First-principles data

titanium nitride (Ti₅N₄) (C2/m, #12); r2SCAN; cell volume V (18 atoms) 188.8 Å³
intermetallic FeCoPt₆ (Fm-3m, #225); HISS; cell volume V (Z = 4) 468.1 Å³; volume per atom 14.63 Å³
ordered In₂Se₁.₅S₁.₅ (I4₁md, #109); r²SCAN+rVV10; cell volume V (80 atoms) 2000 Å³
zirconium aluminum carbide (Zr₆AlC) (R-3, #148); PBEsol; cell volume V (hexagonal axes) 473.2 Å³; number of formula units Z 3
Bi2HfS5 (Cmcm); r²SCAN+rVV10; cell volume V (Z = 4) 895.7 Å³; volume per atom 27.99 Å³
intermetallic Mg₃TaIr₄ (P4/mmm, #123); SevenNet-0 (machine-learned potential); cell volume V 126.4 Å³; number of formula units Z 1; volume per atom 15.80 Å³
C₂N₂Nb₃V (Cm, #8); PET-OMat-S (machine-learned potential); cell volume V (Z = 2) 173.8 Å³
GePd₅RuSi₂ (Amm2, #38); MACE-MPA-0 (machine-learned potential); cell volume V 263.7 Å³; number of formula units Z 2